Within r2SCAN, MgHfZr (#107) is found to have a field gradient Vzz (Mg) of -1.67 ×10²¹ V/m², a field gradient's asymmetry (Mg) of 0.00, a quadrupole coupling size (Mg) of 8.05 MHz, a highest NQR line (Mg) of 2.41 MHz, a field gradient Vzz (Hf) of -1.12 ×10²¹ V/m² and a field gradient's asymmetry (Hf) of 0.00.